Calculated properties

r²SCAN+rVV10 gives BaLa2O4 in Cc a magnetic moment per formula unit of 0.00 μB.
r²SCAN+rVV10 predicts that NaPdPS4 in I4/mcm has a net moment per formula unit of 0.00 μB.
r²SCAN predicts that Co3Sn7 in Im-3m has a net moment per formula unit of 0.00 μB.
r²SCAN predicts that MgRhSb in F-43m has a magnetic moment of 0.00 μB per formula unit.
PBEsol predicts that Sr2FeO2Cl2 in I4/mmm (remark: another spin order may be lower) has a net magnetic moment per formula unit of 3.32 μB.
PBEsol gives Mo3Ru3Co in R3m (remark: another spin order may be lower) a net moment per formula unit of 0.76 μB.
r²SCAN predicts that Pr5Pt3Au in P63/mcm (remark: 4f moments left out) has a magnetic moment of 0.00 μB/formula unit.
r²SCAN predicts that Pd2SnF12 in R-3 has a net moment per formula unit of 0.00 μB.